When VZn3 in Cmcm is calculated with HSEsol (remark: another spin order may be lower), the net moment is 1.42 μB/formula unit.
When rhombohedral PbPtF6 in R-3m is calculated with r2SCAN+rVV10, the M_tot per f.u. is 0.00 μ_B.
We ran PBEsol on Co3Mn2Pd2Ni in P-4m2 (remark: another spin order may be lower) and found that its total magnetic moment is 12.44 μB per formula unit.
We ran HSEsol on triclinic Cd2ZnGaSi2As5Se in P1 and found that its magnetic moment is 0.00 μB/formula unit.
When rhombohedral Mg2SnSi(SO4)6 in R3 is calculated with r2SCANh, the magnetic moment per formula unit is 0.00 μB.
When tetragonal CrSe in P4/nmm is calculated with r2SCAN, the net moment per formula unit is 0.00 μB.
When triclinic Mg4Al11Ge4BN20 in P1 is calculated with r2SCAN, the M_tot per f.u. is 0.00 μ_B.
We ran r2SCAN+rVV10 on orthorhombic SBr4 in Pmmn and found that its net moment is 0.00 μB/formula unit.
When orthorhombic Sc3Zr2In in Pmc21 is calculated with r2SCAN, the total magnetic moment is 0.00 μB/formula unit.
When Heusler Ni2MnSb in Fm-3m is calculated with PBEsol, the net moment is 3.88 μB/formula unit.
We ran r2SCAN+U on tetragonal Cs2LiMoF5 in P4/mmm and found that its net magnetisation is 0.00 μB per formula unit.
When hexagonal CsTh2As2P in P63mc is calculated with r2SCAN+rVV10, the magnetic moment is 0.00 μB per formula unit.
We ran PBEsol on ScGaW3O12 in P213 and found that its magnetic moment per formula unit is 0.00 μB.
When rhombohedral TlBS2 in R-3m is calculated with r2SCAN+rVV10, the M_tot per f.u. is 0.00 μ_B.
We ran r2SCAN on Cu2ZnSnTe2Se2 in P1 and found that its net magnetisation is 0.00 μB per formula unit.
We ran r2SCAN on EuAg2Zn3 in P6/mmm and found that its magnetic moment is 7.3 μB/formula unit.